Simulation summary

Crystal  Space group  Functional  Remark  Heat of formation [eV/atom]  experiment
K<sub>3</sub>AcNp<sub>2</sub>S<sub>6</sub>  C2/m  r2SCAN+rVV10  -  -2.02  -
KMo<sub>3</sub>Te<sub>3</sub>  P6<sub>3</sub>/m  r2SCAN+rVV10  -  -0.57  -
RbNaS  F-43m  PBEsol  -  -0.96  -
CsMgTlTe<sub>2</sub>  C2/m  r2SCAN  -  -0.96  -
LaCuOTe  P4/nmm  SCAN  -  -2.08  -
pseudobrookite-type Al<sub>2</sub>TiO<sub>5</sub>  -  HSE06  doubtful: it includes the strain energy of another functional's geometry  -3.16  formation enthalpy -2625.5 kJ/mol (298 K)
MgZrO<sub>3</sub>  R-3  rMS-RPBEl  doubtful: it includes the strain energy of another functional's geometry  -2.98  -
CoRh<sub>3</sub>Fe<sub>2</sub>Ga<sub>2</sub>  Fmmm  r2SCAN+rVV10  -  -0.43  -
C<sub>10</sub>H<sub>12</sub>IN<sub>3</sub>O  P-1  r2SCAN+rVV10  -  -0.17  -
Be<sub>3</sub>Sn<sub>2</sub>P<sub>4</sub>Se  Cmc2<sub>1</sub>  r2SCAN  -  -0.40  -
Ca<sub>3</sub>Y<sub>2</sub>Sb<sub>4</sub>  Cc  r2SCAN  -  -1.29  -
Ga3AlNSb3  R3m  PBEsol  -  0.06  -
Sn<sub>2</sub>Ta<sub>2</sub>O<sub>7</sub>  Fd-3m  B3LYP  -  -2.39  -
CaLaPt4  F-43m  MS-B86bl  -  -1.04  -
NiTiTe2  Cmce  r2SCAN+rVV10  -  -0.67  -
Bi<sub>2</sub>Se<sub>3</sub>  P2<sub>1</sub>/m  r2SCAN+rVV10  -  -0.43  Bi2Se3 (R-3m): formation enthalpy -139.95 kJ/mol